1. ferroelectric orthorhombic HfO2, Y-Zr pair (Y_Hf–Zr_Hf): PBE0 binding energy (positive if they attract) (Y_Hf(0) + Zr_Hf(0) → Y_Hf–Zr_Hf(0)) 0.00 eV, binding energy (positive if they attract) (Y_Hf(-1) + Zr_Hf(0) → Y_Hf–Zr_Hf(-1)) 0.01 eV
2. hexagonal La2O3 (space group P-3m1), Ge on La's site next to interstitial H: hybrid DFT (HSE06) (remark: the host may rearrange around Ge_La–H_i(0)) binding energy (positive if they attract) (Ge_La(+1) + H_i(-1) → Ge_La–H_i(0)) 0.96 eV